Simulation summary

Task: estimate the DFT-r2SCAN result for intermetallic LaPtAg<sub>2</sub> (space group Cmcm, no. 63).
Answer: imaginary dielectric function ε<sub>2</sub> (interband only) at 3 eV 11 and imaginary dielectric function ε<sub>2</sub> (interband only) at 5 eV 6.4

Q: What does r2SCAN+rVV10 give for C<sub>15</sub>H<sub>13</sub>BrN<sub>2</sub> (space group P-1, no. 2)?
A: The elastic constant C<sub>24</sub> is -0.9 GPa, the elastic constant C<sub>25</sub> is -0.4 GPa, the elastic constant C<sub>26</sub> is -3.8 GPa, the elastic constant C<sub>34</sub> is 0.3 GPa, the elastic constant C<sub>35</sub> is 4.1 GPa and the elastic constant C<sub>36</sub> is 2.1 GPa.

Q: What does r2SCAN+rVV10 give for F-43m ZnTe(111)B on R-3 NiTiO3(0001)?
A: The W<sub>sep</sub> is 1.05 J/m^2, the shortest nearest-neighbour distance across the interface is 2.00 Å and the interfacial dipole shift is 1.09 eV.

Task: estimate the DFT-r2SCAN result for glassy Co<sub>61</sub>Ga<sub>20</sub>Zr<sub>19</sub> (remark: a learned potential made the glass; this method failed its lab check).
Answer: vibrational thermal conductivity κ<sub>vib</sub> (300 K) 0.81 W/mK